When tetragonal Ir4GdB4 in P4_2/n is calculated with r2SCAN, the elastic constant (C16) is 36.5 GPa.

When SrLuCuSe3 in Cmcm is calculated with r2SCAN, the elastic constant (C11) is 124 GPa, the elastic constant (C12) is 35.0 GPa, the elastic constant (C13) is 22.8 GPa, the elastic constant (C22) is 83.7 GPa, the elastic constant (C23) is 30.8 GPa and the elastic constant (C33) is 106 GPa.

When monoclinic CdHgS2 in P2_1/m is calculated with r2SCAN+rVV10 (remark: elastically unstable), the elastic constant (C46) is -12.6 GPa.

We ran r2SCAN+U and HSE06 on orthorhombic VCrY2O8 in F222 and found that its elastic constant (C44) is 89.9 GPa, its elastic constant (C55) is 52.1 GPa and its elastic constant (C66) is 48.9 GPa.

We ran r2SCAN on monoclinic Al3InPt2Sc2 in Cm and found that its elastic constant (C46) is 0.9 GPa.

When monoclinic diindium pentatelluride (In2Te5) in C2/m is calculated with r2SCAN+rVV10, the elastic constant (C46) is -3.2 GPa.

We ran r2SCAN on tetragonal Al7AgCa2 in P4mm and found that its elastic constant (C11) is 108 GPa, its elastic constant (C12) is 47.6 GPa, its elastic constant (C13) is 34.9 GPa, its elastic constant (C33) is 151 GPa, its elastic constant (C44) is 49.7 GPa and its elastic constant (C66) is 40.4 GPa.

We ran r2SCAN on tetragonal GaInIr2Fe2Ti2 in P-4m2 and found that its elastic constant (C11) is 300 GPa, its elastic constant (C12) is 70.2 GPa, its elastic constant (C13) is 157 GPa, its elastic constant (C33) is 232 GPa, its elastic constant (C44) is 101 GPa and its elastic constant (C66) is 26.2 GPa.

When orthorhombic PtTi3C in Imma is calculated with r2SCAN, the elastic constant (C44) is 96.1 GPa, the elastic constant (C55) is 97.9 GPa and the elastic constant (C66) is 79.3 GPa.

When orthorhombic HfAsSe in Immm is calculated with r2SCAN, the elastic constant (C44) is 63.7 GPa, the elastic constant (C55) is 88.8 GPa and the elastic constant (C66) is 56.6 GPa.

When Ni5Si in C2/m is calculated with r2SCAN, the elastic constant (C44) is 133 GPa, the elastic constant (C55) is 79.7 GPa, the elastic constant (C66) is 133 GPa, the elastic constant (C15) is 44.6 GPa, the elastic constant (C25) is 6.0 GPa and the elastic constant (C35) is -47.1 GPa.

When monoclinic GaCa2SbO6 in P2_1/c is calculated with r2SCAN, the elastic constant (C11) is 285 GPa, the elastic constant (C12) is 114 GPa, the elastic constant (C13) is 121 GPa, the elastic constant (C22) is 293 GPa, the elastic constant (C23) is 120 GPa and the elastic constant (C33) is 282 GPa.

When Ni4Sb3Se5 in R3 is calculated with r2SCAN, the elastic constant (C15) is -1.5 GPa.

When hexagonal Sn6V6Sc in P6/mmm is calculated with r2SCAN, the elastic constant (C11) is 255 GPa, the elastic constant (C12) is 79.5 GPa, the elastic constant (C13) is 57.6 GPa, the elastic constant (C33) is 256 GPa and the elastic constant (C44) is 77.3 GPa.

When orthorhombic aluminum thiophosphate (AlPS4) in P222 is calculated with r2SCAN+rVV10, the elastic constant (C11) is 67.4 GPa, the elastic constant (C12) is -0.4 GPa, the elastic constant (C13) is 6.7 GPa, the elastic constant (C22) is 67.8 GPa, the elastic constant (C23) is 7.2 GPa and the elastic constant (C33) is 11.7 GPa.

When monoclinic Sn2AgLaSe4 in P2/m is calculated with r2SCAN+rVV10, the elastic constant (C11) is 78.0 GPa, the elastic constant (C12) is 36.4 GPa, the elastic constant (C13) is 50.4 GPa, the elastic constant (C22) is 89.1 GPa, the elastic constant (C23) is 49.1 GPa and the elastic constant (C33) is 91.8 GPa.

When CaY2BiO6 in R3 is calculated with r2SCAN, the elastic constant (C11) is 220 GPa, the elastic constant (C12) is 112 GPa, the elastic constant (C13) is 80.7 GPa, the elastic constant (C33) is 145 GPa, the elastic constant (C44) is 56.2 GPa and the elastic constant (C14) is 2.9 GPa.

When orthorhombic titanium aluminide (TiAl) in Cmcm is calculated with r2SCAN, the elastic constant (C11) is 199 GPa, the elastic constant (C12) is 62.6 GPa, the elastic constant (C13) is 85.7 GPa, the elastic constant (C22) is 240 GPa, the elastic constant (C23) is 69.4 GPa and the elastic constant (C33) is 225 GPa.

We ran r2SCAN on Er2Mo2C3 in C2/m and found that its elastic constant (C46) is -16.3 GPa.

We ran r2SCAN on monoclinic CuGe2P3 in Cc and found that its elastic constant (C44) is 50.2 GPa, its elastic constant (C55) is 51.1 GPa, its elastic constant (C66) is 65.8 GPa, its elastic constant (C15) is 15.5 GPa, its elastic constant (C25) is -15.5 GPa and its elastic constant (C35) is 0.0 GPa.

We ran r2SCAN+U on Mg2FeV3O11 in P-1 and found that its elastic constant (C45) is -3.1 GPa, its elastic constant (C46) is 0.7 GPa and its elastic constant (C56) is 1.3 GPa.

We ran r2SCAN on orthorhombic Ta3B4 in Immm and found that its elastic constant (C11) is 598 GPa, its elastic constant (C12) is 188 GPa, its elastic constant (C13) is 151 GPa, its elastic constant (C22) is 523 GPa, its elastic constant (C23) is 189 GPa and its elastic constant (C33) is 606 GPa.

We ran r2SCAN on monoclinic SrBiO5N in Cm and found that its elastic constant (C44) is 19.7 GPa, its elastic constant (C55) is 17.1 GPa, its elastic constant (C66) is 19.6 GPa, its elastic constant (C15) is 3.5 GPa, its elastic constant (C25) is 0.0 GPa and its elastic constant (C35) is -1.6 GPa.

When orthorhombic Bi2Ca3O in Cmcm is calculated with r2SCAN+rVV10, the elastic constant (C11) is 86.2 GPa, the elastic constant (C12) is 24.9 GPa, the elastic constant (C13) is 21.8 GPa, the elastic constant (C22) is 103 GPa, the elastic constant (C23) is 20.0 GPa and the elastic constant (C33) is 88.1 GPa.